Within r2SCAN meta-GGA, HgZr4(PO4)6 (space group R-3) is found to have a P-site V_zz of -1.50 ×10²¹ V/m² and a η of the EFG at P of 0.86.

Ba3Pt7Cu2 (space group R-3m) was studied in r2SCAN meta-GGA, where its Cu-site V_zz equals -5.04 ×10²¹ V/m², its η of the EFG at Cu equals 0.00, its Cu quadrupolar coupling constant C_Q (absolute value) equals 26.8 MHz and its Cu NQR frequency ν_NQR (highest line) equals 13.4 MHz.

Within r²SCAN+rVV10, Ca2SnSe3 (space group Immm, orthorhombic) is found to have a Ca-site V_zz of -0.027 ×10²¹ V/m², a η of the EFG at Ca of 0.58, a Ca quadrupolar coupling constant C_Q (absolute value) of 0.027 MHz, a Ca NQR frequency ν_NQR (highest line) of 0.006 MHz, a Sn-site V_zz of -5.47 ×10²¹ V/m² and a η of the EFG at Sn of 0.11.

Cs3IO5 (space group Cmcm, orthorhombic) was studied in r2SCAN meta-GGA, where its I-site V_zz equals -4.51 ×10²¹ V/m², its η of the EFG at I equals 0.50, its I quadrupolar coupling constant C_Q (absolute value) equals 75.0 MHz and its I NQR frequency ν_NQR (highest line) equals 21.5 MHz.